Calculated properties

tetragonal MgBeS2 (space group P-4m2) by r2SCAN → bulk modulus 76 GPa